Calculated properties

| Crystal | Symmetry | System | Method | Result |
|---|---|---|---|---|
| Ti6Sb2P | P-62m, no. 189 | Mössbauer signal from 121Sb nuclei | DFT-r2SCAN | Sb Mössbauer isomer shift with respect to InSb 2.20 mm/s; quadrupolar coupling constant at the Sb nucleus -1.75 mm/s; electric field gradient V_zz at Sb 3.99 ×10²¹ V/m²; Sb-site field-gradient asymmetry parameter 0.00 |
| Ca4PBiBrCl | P2/m, no. 10 | - | SevenNet-0+D3(BJ) (machine-learned potential) | atomic volume 28.2 Å³/atom |